Cd2ZnS2Se (No. 119)
functional: DFT-PBEsol
unit cell volume (Z = 2): 286.2 Å³